| Crystal | Space group | Method | Remark | Result |
|---|---|---|---|---|
| Y3RuO7 | C2221 | r2SCAN | - | total magnetic moment 0.00 μB/formula unit |
| monoclinic Ru3Ga | C2/m, No. 12 | LDA | - | magnetic moment 0.00 μB/formula unit |
| CsK4Ba | P-3m1 | revTPSS | - | magnetic moment 0.00 μB/formula unit |
| tetragonal Y3Fe2C3 | I4/mmm, No. 139 | r2SCAN | - | magnetic moment per formula unit 0.00 μB |
| FeV2NbO8 | C2/m | PBE | not the ground state | total magnetic moment 5.01 μB per formula unit |
| cubic Mg2NiGa | Fm-3m, No. 225 | PBEsol | - | total magnetic moment per formula unit 0.00 μB |
| Sr2PdO3 | Immm | r2SCAN | - | magnetic moment 0.00 μB per formula unit |
| Fe3Co2Ni | P2/m | WC | another spin order may be lower | magnetic moment 11.86 μB per formula unit |